First-principles data

- a-Si3N4, Ni_i, mean over sites: HSE (remark: this method missed its lab check in oxides; a learned potential made the glass; only 2 of 6 sites gave a value) vertical defect level above E_v, charge state +1 to 0 3.76 eV, vertical (Franck–Condon) +1 → 0 transition level below the CBM 0.53 eV
- CuAu-ordered Ga2AsSb in P-4m2: LDA (VWN) calculated band-gap energy 0.00 eV [lab value: GaAs0.5Sb0.5 (alloy, F-43m): band gap 0.81 eV]
- AlSbSe3 in Cmc21: r2SCAN+rVV10 and r2SCAN electron Fröhlich coupling constant 1.81, polaron binding energy E_pol (electron) 41 meV, polaron mass for electrons 1.5 m0, hole polaron coupling constant (Froehlich alpha) 1.69, hole polaron binding energy 37 meV, h⁺ polaron eff. mass 1.3 m0
- 4H-SiC, Mg_Si-V_Si associate: HSE (remark: Mg_Si–v_Si(-1) can rearrange into a lower defect; the host may rearrange around Mg_Si–v_Si(-1); Mg_Si–v_Si can rearrange into a lower defect; v_Si can rearrange into a lower defect) E_b (positive means attraction) for Mg_Si′ + V_Si^× → (Mg_Si-V_Si)′ 0.37 eV
- tetragonal La2ZnSnBi3 in P-4m2: r2SCAN+rVV10 number of 5d electrons per lanthanum atom in filled states 2.2, number of 4f electrons per lanthanum atom in filled states 0.2, occupied La 4f band centre relative to E_F -1.17 eV, number of 3d electrons per zinc atom in filled states 9.9, occupied Zn 3d band centre relative to E_F -7.66 eV, number of 5s electrons per tin atom in filled states 1.5
- orthorhombic Cd2ZnS3 in Imm2, Li_Zn, in the growth that favours it most: r2SCAN with HSE06 band edges ΔE_f(q = +1) with the Fermi energy at the VBM 1.01 eV, ΔE_f(q = 0) with the Fermi energy at the VBM 1.21 eV, ΔE_f(q = -1) with the Fermi energy at the VBM 1.47 eV
- amorphous silicon magnesium aluminum oxide (Mg/(Si+Mg+Al) = 0.32, Al/(Si+Mg+Al) = 0.15): r²SCAN (remark: a learned potential made the glass) formation energy -2.941 eV per atom
- SrPtSb-type BaPtAs: PET-MAD-S 1.6 (machine-learned potential) V/N 26.0 Å^3/atom
- rhombohedral In3Ga5As8 in R3m, at 2 GPa: r²SCAN volume strain ε_V -2.881 %
- cubic YCuZnIn in F-43m: r²SCAN interband ε_2 at 3 eV 13, interband ε_2 at 5 eV 8.5
- tetragonal RbIn4I5 in I4/m, +2.25% biaxial strain in the (001) plane, other dimensions held: GGA-PBEsol strain energy per atom 5.344 meV atom⁻¹, mean in-plane normal stress in the tension-positive convention 0.855 GPa
- Ba7AlBi2O2 in I4/mmm: r²SCAN crystal density 5.599 g/cm3, mean distance to the closest neighbouring atom 3.000 angstrom, cell parameter a 5.367 angstrom, cell length c 29.62 angstrom, average Al-site bond length (12 nearest neighbors) 3.856 angstrom
- monoclinic CaYO2(O2) in Cm: r²SCAN VB1–VB2 splitting in the spin channel of the VBM 0.21 eV
- SrRu2GeAs in I4mm: HSE E_f -0.72 eV per atom
- orthorhombic ZrW2B4 in Immm: r²SCAN real dielectric function ε_1(633 nm) 0.02, imaginary permittivity ε″ at 633 nm 21
- orthorhombic Sb2S3, at 300 K: r2SCAN+rVV10 frequency below which phonons contribute 50% of κ_L in 100 nm grains 41 1/cm, frequency below which phonons contribute 90% of κ_L in 100 nm grains 133 1/cm